Calculated properties

Q: What does hybrid DFT (HSE06) give for a neutral In vacancy in ScIn [P4/mmm] (32-atom cell, Sc-rich) (remark: doubtful: it includes the strain energy of another functional's geometry)?
A: The formation energy E_f is 1.20 eV.

Q: What does MACE-MPA-0 (machine-learned potential) give for a neutral Sb-site vacancy (5-fold site) in BiRh4Sr2Sb3 [C222] (30-atom supercell, referenced to the pure elements)?
A: The formation energy E_f is 3.21 eV.

Q: What does DFT (r2SCAN) give for neutral antisite Sn on the S sublattice (next to 2 Mo and 1 W) in a sheet of MoWSnS6 (27-atom supercell, referenced to the pure elements) (remark: doubtful)?
A: The formation energy E_f is 2.31 eV.

Q: What does PET-OMAD-S (machine-learned potential) give for a neutral Hf-site vacancy in Ti3HfC2N2 [Pmmm] (32-atom supercell, referenced to the pure elements)?
A: The formation energy E_f is 6.82 eV.

Q: What does PET-OMat-S (machine-learned potential) give for a neutral Pt-site vacancy in Al2Cu2Pt [P3m1] (30-atom supercell, referenced to the pure elements)?
A: The formation energy E_f is 2.87 eV.

Q: What does DFT-PBEsol give for a neutral As vacancy (site 7 of 7) in InAl7As7Sb [Cm] (48-atom cell, from the pure elements) (remark: doubtful)?
A: The formation energy E_f is 3.79 eV.

Task: estimate the DFT-PBEsol result for a neutral Sn-site vacancy in SnAuZr4C2 [P-6m2] (32-atom supercell, referenced to the pure elements).
Answer: formation energy E_f 2.92 eV

Q: What does hybrid DFT (HSE06) give for a neutral S-site vacancy (next to 3 Cd and 1 Zn) in ZnHgCd2S4 [P1] (32-atom supercell, referenced to the pure elements) (remark: doubtful: it includes the strain energy of another functional's geometry)?
A: The formation energy E_f is 2.57 eV.

Task: estimate the SOGGA11 result for neutral antisite Ga on the In sublattice in GaInSSe [Pmn2_1] (32-atom supercell, referenced to the pure elements) (remark: doubtful: it includes the strain energy of another functional's geometry).
Answer: formation energy E_f 0.16 eV

Task: estimate the hybrid DFT (HSE06) result for a neutral interstitial C atom in Al3Ni3PtCo [Pm] (24-atom supercell, referenced to the pure elements) (remark: doubtful: it includes the strain energy of another functional's geometry).
Answer: formation energy E_f 1.54 eV

Task: estimate the GAM result for a neutral Ru-site vacancy in RuMnYC2 [I-4m2] (25-atom supercell, referenced to the pure elements) (remark: doubtful: it includes the strain energy of another functional's geometry).
Answer: formation energy E_f 1.57 eV

Q: What does r2SCAN+rVV10 give for a neutral Cd vacancy in HgCd3Se4 [P-43m] (Cd-rich)?
A: The formation energy E_f is 3.20 eV.

Q: What does DFT (r2SCAN) give for a neutral Sb vacancy in MnRuRhSb [F-43m] (Sb-rich)?
A: The formation energy E_f is 2.59 eV.

Q: What does hybrid DFT (HSE06) give for a neutral Cu interstitial in Ca2Pt7CuP3 [I-4m2] (26-atom cell, from the pure elements) (remark: doubtful: it includes the strain energy of another functional's geometry)?
A: The formation energy E_f is 0.47 eV.

Q: What does DFT-PBEsol give for neutral antisite Cd on the Zn sublattice (site 2 of 3) in Zn3CdTe4 [P1] (32-atom supercell, referenced to the pure elements)?
A: The formation energy E_f is 0.04 eV.

Q: What does DFT-PBEsol give for a neutral In-site vacancy in InMg2AgTe4 [I-42m] (In-rich conditions)?
A: The formation energy E_f is 3.14 eV.

Task: estimate the vdW-DF2 result for a neutral Si-site vacancy in Hg2SiTe4 [I-42m] (35-atom supercell, referenced to the pure elements) (remark: doubtful: it includes the strain energy of another functional's geometry).
Answer: formation energy E_f 1.20 eV

Q: What does DFT (r2SCAN) give for a neutral Ni-site vacancy in Pt4Ni2TiSc [I4/mmm] (Ni-rich conditions)?
A: The formation energy E_f is 1.38 eV.

Q: What does MACE-MPA-0 (machine-learned potential) give for neutral antisite Co on the Fe sublattice (14-fold site) in PtCo4Fe3 [I4/mmm] (32-atom supercell, referenced to the pure elements)?
A: The formation energy E_f is 0.34 eV.

Q: What does DFT (r2SCAN) give for a neutral Co-site vacancy in Ni2Co2Mn2ScSb3 [I-4m2] (Co-rich conditions)?
A: The formation energy E_f is -0.18 eV.

Q: What does WC give for neutral antisite Cu on the Pd sublattice in Al2CuPd [P4/mmm] (32-atom supercell, referenced to the pure elements) (remark: doubtful: it includes the strain energy of another functional's geometry)?
A: The formation energy E_f is 1.47 eV.

Task: estimate the hybrid DFT (HSE06) result for a neutral P-site vacancy in GaNb4C2P [P-6m2] (32-atom supercell, referenced to the pure elements) (remark: doubtful: it includes the strain energy of another functional's geometry).
Answer: formation energy E_f 3.02 eV

Q: What does r2SCAN+rVV10 give for a neutral As-site vacancy (site 6 of 6) in Al5Ga3As8 [Cm] (32-atom supercell, referenced to the pure elements) (remark: doubtful: it includes the strain energy of another functional's geometry)?
A: The formation energy E_f is 4.35 eV.

Q: What does DFT (LDA) give for a neutral Cu-site vacancy in AlCu2Hf [P6_3/mmc] (32-atom supercell, referenced to the pure elements) (remark: doubtful: it includes the strain energy of another functional's geometry)?
A: The formation energy E_f is 1.81 eV.